First-principles data

crystal  space group  case  theory  result
K6Na6O6W  R-3  -  DFT (r2SCAN)  lowest principal plasma energy 1.14 eV; plasma frequency anisotropy ω_p,mid/ω_p,max along the principal axes 1; planar-surface α_s 60 %; visible light transmittance of a film 10 nm thick 83 %; −ε′/ε″ (633 nm) 0.69; reflectivity at 633 nm 43 %
AuCs9O  Cmmm  wavelength: 633, thickness: 10  DFT (r2SCAN)  lowest principal plasma energy 1.58 eV; plasma frequency anisotropy ω_p,mid/ω_p,max along the principal axes 0.89; energy width ΔE of the transparent range above the lowest plasmon resonance 0.04 eV; reflectivity at 633 nm 31 %; −ε′/ε″ (633 nm) 0.49; L* value 44